First-principles data

PET-OMat-S (machine-learned potential) gives CaZrAl8 (C2/m, monoclinic) a cell volume V (Z = 2) of 385.7 Å³.
PET-OMat-S (machine-learned potential) predicts that ScHgC2 (P4/nmm, tetragonal) has a volume of the unit cell (8 atoms) of 131.7 Å³.
r2SCAN+rVV10 gives K2AuSb (Cmcm) a volume of the conventional unit cell (16 atoms) of 525.8 Å³ and a volume per atom of 32.86 Å³.
DFT-HSE06 predicts that ScOF (I4/mmm, tetragonal) has a cell volume of 339.6 Å³ and a number of formula units Z of 8.